Computed values

Formula  Symmetry  Functional  Remark  Result
O7 S1 Te1 Th1  P2<sub>1</sub>/c, no. 14  HSE06  -  theoretical minimum direct energy gap 5.90 eV; theoretical band gap including spin-orbit coupling 5.82 eV; theoretical spin-orbit-corrected direct band-gap energy 5.82 eV
Ge1 Mn1 O5 Pr1  P-1, no. 2  r2SCAN+U  4f levels left out  theoretical minimum direct energy gap 1.62 eV
C<sub>12</sub>H<sub>8</sub>S<sub>4</sub>  P-1, no. 2  r2SCAN+rVV10  -  theoretical minimum direct energy gap 2.39 eV
Pb2MnBr6  C2/m  r2SCAN+U+rVV10  -  theoretical minimum direct energy gap 3.19 eV; theoretical band gap including spin-orbit coupling 2.62 eV
Cd1 Cl6 Pu1  C2/m, no. 12  r2SCAN+rVV10  -  theoretical minimum direct energy gap 1.21 eV; theoretical band gap including spin-orbit coupling 1.14 eV
ordered Ga<sub>0.5</sub>Al<sub>0.5</sub>F<sub>2</sub>  Cc, no. 9  HSE06  -  theoretical minimum direct energy gap 4.20 eV
iridium(III) bromide (IrBr<sub>3</sub>)  P-31m, no. 162  HSE06  -  theoretical minimum direct energy gap 2.97 eV; theoretical band gap including spin-orbit coupling 2.74 eV; theoretical spin-orbit-corrected direct band-gap energy 2.85 eV
Hf1 Mo1 O4  C2/m, no. 12  HSE06  -  theoretical minimum direct energy gap 1.91 eV